Calculated properties

beta-Si3N4, P_Si–O_N
functional: r²SCAN
E(d = 3.38 Å) − E(nearest pair) for q = +2 (lowest found): -0.79 eV
E(d = 3.91 Å) − E(nearest pair) for q = +2 (lowest found): -0.80 eV

monoclinic Ga2O3, Cl_O–Ca_Ga
functional: r²SCAN
E(d = 3.53 Å) − E(nearest pair) for q = 0 (lowest found): 0.03 eV
E(d = 3.65 Å) − E(nearest pair) for q = 0 (lowest found): 0.03 eV
E(d = 4.4 Å) − E(nearest pair) for q = 0 (lowest found): 0.35 eV

hexagonal GaN, Cd_Ga–As_N
functional: r²SCAN
remark: As_N–Cd_Ga can rearrange into a lower defect
E(d = 3.23 Å) − E(nearest pair) for q = -1 (lowest found): -0.62 eV
E(d = 3.73 Å) − E(nearest pair) for q = -1 (lowest found): -0.34 eV
E(d = 3.74 Å) − E(nearest pair) for q = -1 (lowest found): -0.30 eV
E(d = 4.54 Å) − E(nearest pair) for q = -1 (lowest found): -0.14 eV

diamond-cubic Ge, In_Ge–Bi_Ge
functional: r²SCAN
E(d = 4.01 Å) − E(nearest pair) for q = 0 (lowest found): 0.18 eV
E(d = 4.71 Å) − E(nearest pair) for q = 0 (lowest found): 0.17 eV
E(d = 5.68 Å) − E(nearest pair) for q = 0 (lowest found): 0.23 eV

zincite (ZnO), Na_Zn–In_Zn
functional: r²SCAN
E(d = 4.56 Å) − E(nearest pair) for q = 0 (lowest found): 0.13 eV

wurtzite AlN in #186, v_Al–Be_Al
functional: r²SCAN
remark: Be_Al–v_Al(-4) may not be converged; Be_Al–v_Al can rearrange into a lower defect
E(d = 4.37 Å) − E(nearest pair) for q = -4 (lowest found): -0.43 eV